Within DFT-r2SCAN, NbV3W2 (Cmmm, orthorhombic) is found to have an electronic density of states N(EF) with SO coupling of 1.19 per eV per atom and an atomization energy per atom with SOC of 5.93 eV/atom.

N vacancy in YAl3N4 (Cm) (site 2a at 0.57 0 0.27) was studied in DD-RSH-CAM (remark: further charges may be stable), where its ZPL (e⁻ capture at q = +2) equals 2.43 eV, its relaxation energy for electron capture in charge state +2 equals 0.80 eV, its mean phonon energy Eph for capture of an electron by the +2 charge state equals 50 meV, its lower bound on the Huang–Rhys factor S for electron capture in charge state +2 equals 15.9, its classical nonradiative multiphonon (NMP) barrier for electron capture in charge state +2 equals 0.82 eV and its PL peak position for radiative electron capture by the +2 charge state equals 1.63 eV.

Within r²SCAN+rVV10, bromophenylboronic acid (C6H6BBrO2) (P-1, triclinic) is found to have a single-crystal elastic constant C44 of 11.7 GPa, a single-crystal elastic constant C55 of 4.4 GPa, a single-crystal elastic constant C66 of 4.8 GPa, a single-crystal elastic constant C14 of 1.7 GPa, a single-crystal elastic constant C15 of 2.2 GPa and a single-crystal elastic constant C16 of 0.5 GPa.

Within DFT-r2SCAN, Te substituting for Cu in copper(I) tetracyanoborate (CuBC4N4) (P-43m, cubic) (1 in 4) is found to have a calculated maximum bandgap in the neighbourhood of the Fermi energy of 1.853 eV and a calculated energy of the lowest unoccupied state relative to the highest occupied state of 0.827 eV.

Mn3Co20B6 (Fm-3m, cubic) was studied in r²SCAN, quasi-harmonic to first order, where its r²SCAN orientation-averaged coefficient of linear thermal expansion at 300 K equals 12.84 ×10⁻⁶ K⁻¹, its mean αL (r²SCAN, 300–1000 K) equals 14.4 ×10⁻⁶ K⁻¹, its Grüneisen γ (300 K, r²SCAN) equals 2.09 and its αV BT (300 K, r²SCAN) equals 7.70 MPa/K.

Within DFT-r2SCAN, LaGeSbO6 (P312, trigonal) is found to have a Fröhlich α (electrons) of 2.24, a stabilisation energy of the electron polaron of 139 meV, a polaronic electron mass of 0.77 m_e and an average energy of the polar longitudinal-optic modes of 60 meV.

C4H12Co2N2O8P2 (P-1, triclinic) was studied in r²SCAN+U+rVV10, where its hull distance equals 81 meV/atom and its ρ equals 2.51 g/cm^3.

N migration by the interstitial mechanism in LiTaO3 (rhombohedral, charge +3) was studied in CCSD(T) embedded in RPA+ (remark: In earlier runs, with structures that HSE06 relaxed itself, its barrier was 0.95 eV, so r2SCAN's may not suit this or the later methods; this method missed its lab check), where its hopping barrier within the (0 0 1) plane equals 0.90 eV.